Calculated properties

We ran DFT (r2SCAN) on Lu2GeO5 in C2/c and found that its energy above the convex hull is 19 meV per atom, its crystal binding energy relative to isolated atoms is 6.48 eV/atom and its ρ is 7.73 g/cm^3. When Ca2CuSn in P4/mmm is calculated with DFT (r2SCAN), the L* is 81, the CIE 1976 a* coordinate is 3, the colour coordinate b* is 12 and the CIELAB chroma C* is 12. When AuAgS4 in P2/c is calculated with SCAN, the direction-averaged hole mass m_h (harmonic mean) is 0.565 mₑ. We ran DFT (r2SCAN) on a (101)-oriented Hg3V2O6 surface in P-1 and found that its surface formation energy is 0.2 J m⁻². We ran rVV10 on Sr3PbO4 in Amm2 and found that its average volume per atom is 18 A^3/atom. When YZrRu2 in P4/mmm is calculated with DFT (r2SCAN), the electric field gradient V_zz at Y is -2.49 ×10²¹ V/m², the electric field gradient asymmetry η at the yttrium nucleus is 0.00, the electric field gradient V_zz at Zr is 1.74 ×10²¹ V/m², the electric field gradient asymmetry η at the zirconium nucleus is 0.00, the size of the Zr NMR quadrupolar coupling C_Q is 7.42 MHz and the highest zero-field quadrupole resonance frequency of the Zr nuclei is 2.22 MHz. When Sb3O4Cl in P2/c is calculated with DFT (r2SCAN), the Fröhlich coupling constant α for electrons is 3.69, the polaron binding energy for electrons is 138 meV, the electron-polaron mass m_pol is 2.1 mₑ and the mean LO phonon frequency ω_LO is 36 meV. We ran r2SCAN+rVV10 on VMo3Se8 in P-6m2 (at 600 K) and found that its cubic force at classical thermal amplitudes (% of harmonic) is 18, its 4ph percentage of the scattering rate of heat-carrying modes is 4 and its coherences' conductivity κ_C as a percentage of total lattice thermal conductivity is 0.00. When ScAg8 in I4/mmm is calculated with DFT (r2SCAN), the reflectance at a wavelength of 450 nm is 66 %, the reflectance at a wavelength of 550 nm is 48 %, the reflectance at a wavelength of 633 nm is 66 % and the reflectance at a wavelength of 650 nm is 69 %. We ran r2SCAN with HSE06 band edges on Zn replacing Ga in GaAs (in the growth that favours it most) and found that its formation energy (E_F = E_g/2) is -0.15 eV. When ScCu2Al3 in P6/mmm is calculated with MS-B86bl, the near-Fermi-level density of states (DOS, window half-width ≈ 0.2 eV) is 0.286 states/eV per atom. We ran r2SCAN+rVV10 on La4As2P in Cmcm and found that its electron occupation of the 5d subshell per lanthanum atom is 2.1, its electron occupation of the 4f subshell per lanthanum atom is 0.1, its centroid of the occupied La 4f PDOS (E_F = 0) is -2.02 eV, its electron occupation of the 4s subshell per arsenic atom is 1.4, its centroid of the occupied As 4s PDOS (E_F = 0) is -10.47 eV and its electron occupation of the 4p subshell per arsenic atom is 3.6. When Cr3Se2S2 in C2/m is calculated with DFT (r2SCAN), the Cr 3d projected DOS at the Fermi level (states/eV per Cr atom) is 0.39, the Se 4p projected DOS at the Fermi level (states/eV per Se atom) is 0.14 and the S 3p projected DOS at the Fermi level (states/eV per S atom) is 0.15. When ordered ZnSe0.5S0.5 in P-4m2 is calculated with DD-RSH-CAM with spin-orbit coupling, the theoretical VBM–CBM gap is 3.2 eV. We ran r2SCAN+D3(BJ) on HfTiSe2Te2 in P2/m and found that its lowest q = 0 optical phonon frequency ν_opt (minus sign if imaginary) is -94.91 cm^-1. We ran DFT (r2SCAN) on Ba4Zr27InPb4 in P4/mmm and found that its ρ is 6.78 g/cm^3, its energy above the convex hull of competing phases is 71 meV per atom, its crystal binding energy relative to isolated atoms is 5.02 eV/atom and its density of states at the Fermi level is 1.06 per eV per atom.